Simulation summary

PbZnSn2Cl8 in P-1; r2SCAN+rVV10 shifted to the HSE06 gap; refractive index n at 42° from [010] (λ = 589 nm): 2.17; 589 nm refractive index along an indicatrix axis inclined at 40° to a: 2.20; refractive index n for 589 nm light polarised at 28° to the c axis: 2.32
SrAg2HfF8 in Pmmm; r2SCAN shifted to the HSE06 gap; refractive index along the a axis at 589 nm: 1.59; refractive index along the b axis at 589 nm: 1.60; real part of the refractive index for E ∥ c at 589 nm: 1.60
NaLiPbO3 in C2/m; r2SCAN shifted to the HSE06 gap; refractive index at 589 nm approximately along c*: 2.04; 589 nm refractive index along an indicatrix axis inclined at 6° to a: 2.10; refractive index along the b axis at 589 nm: 2.12
Hg2Mo2O7 in P-1; r2SCAN shifted to the HSE06 gap; 589 nm refractive index along an indicatrix axis inclined at 52° to a: 2.30; refractive index n at 9° from [010] (λ = 589 nm): 2.44; refractive index n for 589 nm light polarised at 33° to the c axis: 2.83
K5RhO4F2 in Amm2; r2SCAN shifted to the HSE06 gap; refractive index along the a axis at 589 nm: 1.77; refractive index along the b axis at 589 nm: 1.73; real part of the refractive index for E ∥ c at 589 nm: 1.81
Sr4PSe2Cl in I4/mmm; r2SCAN+rVV10 shifted to the HSE06 gap; index of refraction at 589 nm for light polarized perpendicular to the c-axis: 2.46; real part of the refractive index for E ∥ c at 589 nm: 2.67
TaNb(PO4)3 in R3c; r2SCAN shifted to the HSE06 gap; index of refraction at 589 nm for light polarized perpendicular to the c-axis: 1.74; real part of the refractive index for E ∥ c at 589 nm: 2.22
CaBeCl4 in I41/amd; r2SCAN shifted to the HSE06 gap; index of refraction at 589 nm for light polarized perpendicular to the c-axis: 1.71; real part of the refractive index for E ∥ c at 589 nm: 1.74
RbAgS in Cmcm; r2SCAN+rVV10 shifted to the HSE06 gap; refractive index along the a axis at 589 nm: 2.01; refractive index along the b axis at 589 nm: 2.25; real part of the refractive index for E ∥ c at 589 nm: 2.28
K3Sr2PaS6 in C2/m; r2SCAN+rVV10 shifted to the HSE06 gap; refractive index n for 589 nm light polarised normal to (001): 2.09; refractive index along the b axis at 589 nm: 2.16; refractive index along the a axis at 589 nm: 2.16
HgAs in R-3m; r2SCAN+rVV10 shifted to the HSE06 gap; index of refraction at 589 nm for light polarized perpendicular to the c-axis: 4.24; real part of the refractive index for E ∥ c at 589 nm: 4.17
Tl4AtCl3 in Cmmm; r2SCAN+rVV10 shifted to the HSE06 gap; refractive index along the a axis at 589 nm: 2.41; refractive index along the b axis at 589 nm: 2.39; real part of the refractive index for E ∥ c at 589 nm: 2.40
orthorhombic Ba2In2O5; r2SCAN shifted to the HSE06 gap; refractive index along the a axis at 589 nm: 2.11; refractive index along the b axis at 589 nm: 2.03; real part of the refractive index for E ∥ c at 589 nm: 2.02
CsKTeO3 in P-3m1; r2SCAN shifted to the HSE06 gap; index of refraction at 589 nm for light polarized perpendicular to the c-axis: 1.81; real part of the refractive index for E ∥ c at 589 nm: 1.71
RbMnAuTe2 in Cmme; r2SCAN+rVV10 shifted to the HSE06 gap; refractive index along the a axis at 589 nm: 2.85; refractive index along the b axis at 589 nm: 2.72; real part of the refractive index for E ∥ c at 589 nm: 2.83
Bi2MgTiO6 in P21/c; r2SCAN shifted to the HSE06 gap; refractive index along the b axis at 589 nm: 2.56; refractive index at 589 nm approximately along c*: 2.58; 589 nm refractive index along an indicatrix axis inclined at 3° to a: 2.62
BaVO3Cl in Pnma; r2SCAN shifted to the HSE06 gap; refractive index along the a axis at 589 nm: 1.98; refractive index along the b axis at 589 nm: 2.12; real part of the refractive index for E ∥ c at 589 nm: 2.03
Cr2Ti4O11 in P-1; r2SCAN+U shifted to the HSE06 gap; refractive index n at 20° from [010] (λ = 589 nm): 2.40; refractive index n for 589 nm light polarised at 28° to the c axis: 2.48; 589 nm refractive index along an indicatrix axis inclined at 54° to a: 2.55
C13H15CuN3O5 in Pc; r2SCAN+rVV10 shifted to the HSE06 gap; refractive index along the b axis at 589 nm: 1.58; 589 nm refractive index along an indicatrix axis inclined at 16° to a: 1.70; refractive index n for 589 nm light polarised at 30° to the c axis: 1.79
Mg4CdS5 in I-4m2; r2SCAN shifted to the HSE06 gap; index of refraction at 589 nm for light polarized perpendicular to the c-axis: 2.09; real part of the refractive index for E ∥ c at 589 nm: 2.10
Ce2CdN2Te2 in P42/nmc; r2SCAN shifted to the HSE06 gap + SOC; index of refraction at 589 nm for light polarized perpendicular to the c-axis: 3.76; real part of the refractive index for E ∥ c at 589 nm: 3.84
Bi3TaO7 in P-1; r2SCAN shifted to the HSE06 gap; refractive index n for 589 nm light polarised at 28° to the c axis: 2.41; 589 nm refractive index along an indicatrix axis inclined at 29° to a: 2.44; n (λ = 589 nm, E ⊥ ac): 2.45
NaYCoWO6 in P21; r2SCAN+U shifted to the HSE06 gap; refractive index at 589 nm approximately along c*: 2.15; 589 nm refractive index along an indicatrix axis inclined at 9° to a: 2.19; refractive index along the b axis at 589 nm: 2.22
Na2ReBr6 in R-3; r2SCAN+rVV10 shifted to the HSE06 gap; index of refraction at 589 nm for light polarized perpendicular to the c-axis: 2.09; real part of the refractive index for E ∥ c at 589 nm: 2.10
C16H24CoN6O12 in P-1; r2SCAN+rVV10 shifted to the HSE06 gap; refractive index n at 42° from [010] (λ = 589 nm): 1.46; 589 nm refractive index along an indicatrix axis inclined at 34° to a: 1.73; refractive index n for 589 nm light polarised at 21° to the c axis: 1.80
AgAlP2Se6 in C2; r2SCAN+rVV10 shifted to the HSE06 gap; refractive index n for 589 nm light polarised normal to (001): 2.56; refractive index along the b axis at 589 nm: 3.37; refractive index along the a axis at 589 nm: 3.37
Al2GeTe in I-42d; r2SCAN+rVV10 shifted to the HSE06 gap; index of refraction at 589 nm for light polarized perpendicular to the c-axis: 3.62; real part of the refractive index for E ∥ c at 589 nm: 3.60
BaO2 in C2/c; r2SCAN shifted to the HSE06 gap; 589 nm refractive index along an indicatrix axis inclined at 38° to a: 1.83; refractive index n for 589 nm light polarised at 50° to the c axis: 1.89; refractive index along the b axis at 589 nm: 1.91; vs lab value: BaO2 (I4/mmm): refractive index = 1.85 (at 589 nm, greatest principal value)
NaAsTe2 in C2; r2SCAN+rVV10 shifted to the HSE06 gap; refractive index n for 589 nm light polarised at 6° to the c axis: 3.40; refractive index along the b axis at 589 nm: 3.86; refractive index at 589 nm nearly parallel to a*: 5.98
AuSH in Aem2; r2SCAN+rVV10 shifted to the HSE06 gap; refractive index along the a axis at 589 nm: 2.45; refractive index along the b axis at 589 nm: 2.61; real part of the refractive index for E ∥ c at 589 nm: 2.99
K2Ag2SiS4 in Fddd; r2SCAN shifted to the HSE06 gap; refractive index along the a axis at 589 nm: 2.25; refractive index along the b axis at 589 nm: 2.18; real part of the refractive index for E ∥ c at 589 nm: 2.22
SrBi2S4 in Cmcm; r2SCAN shifted to the HSE06 gap + SOC; refractive index along the a axis at 589 nm: 4.29; refractive index along the b axis at 589 nm: 4.12; real part of the refractive index for E ∥ c at 589 nm: 3.90